First-principles data

Compound; Space group; Case; Functional; Result
CuPd₂; I4/mmm; -; r2SCAN meta-GGA; "min. optical phonon freq. at Γ (imag. as negative) 121.0 1/cm; ρ_ph(300 K) in the ab plane 5.132 μΩ cm; phonon-limited resistivity along the c axis at 300 K 5.871 μΩ cm; EPC constant λ 0.188; electron mean free path at 300 K 20.71 nm"
Ni₄Ru₃Co₃Y₂; P6/mmm; periodic 1/1 multilayer; DFT (PBEsol); formation enthalpy -0.1 eV atom⁻¹
AlLaTe₂; Pm; -; r2SCAN+rVV10; second-order elastic constant C46 1.5 GPa
C₁₁H₁₅BF₂; P1̄; -; r2SCAN+rVV10 shifted to the HSE06 gap; "E_onset (direct absorption, α = 1/μm) 4.43 eV; computed absorption threshold measured from the band-gap energy 0.23 eV; E_onset (direct absorption, α = 10/μm) 4.70 eV; absorption coefficient at 589 nm from direct transitions 0.00 per μm; ideal solar cell efficiency η (thickness L = 0.5 μm, direct absorption) 0.0 %"